DFT results

According to r2SCAN meta-GGA, lead telluride (PbTe) (No. 194) has a unit cell volume (Z = 2) of 172.2 Å³.
At the HSEsol level, B1 manganese(II) oxide shows a cell volume (8 atoms) of 84.32 Å³.
According to r2SCAN meta-GGA, Zr3Pt3Sb4 (I-43d) has a cell volume V of 844.0 Å³ and a number of formula units Z of 4.
According to MACE-MPA-0 (machine-learned potential), NbCrSe2 (P-6m2) (remark: not the ground state) has a conventional cell volume of 89.47 Å³, a number of formula units Z of 1 and a volume per atom of 22.37 Å³.
According to MACE-MPA-0 (machine-learned potential), hcp hafnium (No. 194) has a unit cell volume (2 atoms) of 44.85 Å³.
According to r2SCAN meta-GGA, niobium nitride (NbN) (No. 189) has a unit cell volume (Z = 3) of 68.76 Å³ and a volume per atom of 11.46 Å³.
At the r2SCAN meta-GGA level, LiLuSi2N4 (No. 82) shows a unit cell volume (16 atoms) of 172.3 Å³.
According to revPBE, Ni2NBr (P3m1) has a unit cell volume (Z = 1) of 59.91 Å³.
According to DFT (PBEsol), LiZrIrSn (F-43m) has a unit cell volume (16 atoms) of 264.3 Å³ and a volume per atom of 16.52 Å³.
According to r²SCAN+rVV10, KPd3Br7 (P2) has a conventional cell volume of 322.3 Å³, a number of formula units Z of 1 and a volume per atom of 29.30 Å³.
At the r2SCAN meta-GGA level, gadolinium oxide (Gd2O3) (No. 64) shows a conventional cell volume (Z = 8) of 573.6 Å³ and a volume per atom of 14.34 Å³.
At the r²SCAN+rVV10 level, erbium orthovanadate (ErVO4) (No. 88) shows a unit cell volume of 273.1 Å³, a number of formula units Z of 4 and a volume per atom of 11.38 Å³.
At the WC level, Y2AlN3 (C2/m) shows a cell volume V (Z = 4) of 308.7 Å³.
At the optB88-vdW level, Bi2HgTe2Se2 (R-3m) shows a cell volume V (hexagonal axes, Z = 3) of 647.4 Å³ and a volume per atom of 30.83 Å³.
According to r2SCAN meta-GGA, KNaTl2O2 (No. 8) has a volume of the conventional unit cell (12 atoms) of 264.3 Å³.
According to DFT (PBE), VIr4 (No. 87) has a unit cell volume (10 atoms) of 142.0 Å³ and a volume per atom of 14.20 Å³.